triclinic ReLi2Br4Cl2 [#2] by r²SCAN+rVV10 (remark: not the ground state) => unit cell volume 217.5 Å³, number of atoms in the cell 9, volume per atom 24.17 Å³
TlInGa2Br8 [I-4m2] by r²SCAN+rVV10 => unit cell volume (Z = 2) 873.4 Å³
rhombohedral Ga4Cu2NiY [#166] by r2SCAN => unit cell volume (hexagonal axes, 24 atoms) 374.2 Å³
orthorhombic Tb4GeSi3 [#25] by r2SCAN => unit cell volume 176.7 Å³, number of formula units Z 1
monoclinic SrMg2SbBi [#8] by r2SCAN => unit cell volume 312.2 Å³, number of atoms in the cell 10
cubic ordered AlTe0.25S0.75 [#221] by PET-OMat-S (machine-learned potential) => unit cell volume 158.5 Å³, number of atoms in the cell 8
Li2ZnSnS4 [I-4] by r²SCAN+rVV10 => unit cell volume (Z = 2) 336.2 Å³
monoclinic ordered BeTe0.25S0.75 [#6] by rVV10 => unit cell volume 145.3 Å³, number of atoms in the cell 8
hexagonal Nb4As3Se [#187] by r2SCAN => unit cell volume (Z = 1) 141.2 Å³
CoRh2Ir [I-4m2] by PBEsol => unit cell volume 103.6 Å³, number of atoms in the cell 8
Cs3TaSnAs4 [Cmc21] by r2SCAN => unit cell volume 1451 Å³, number of atoms in the cell 36
Hf6In2Al [P-62m] by r2SCAN => unit cell volume 193.3 Å³, number of formula units Z 1
orthorhombic ordered Mg0.25Zn0.25Hg0.5Se0.25Te0.75 [#25] by PBEsol => unit cell volume (8 atoms) 247.0 Å³, volume per atom 30.88 Å³
rhombohedral NbTaK6Se8 [#146] by PBE => unit cell volume (hexagonal axes) 1632 Å³, number of formula units Z 3, volume per atom 34.01 Å³
monoclinic ordered PtS0.5Se1.5 [#11] by PBE+D3(BJ) => unit cell volume 231.0 Å³, number of atoms in the cell 12
rhombohedral CdZnC2O6 [#148] by PET-OMat-S (machine-learned potential) => unit cell volume (hexagonal axes) 326.6 Å³, number of formula units Z 3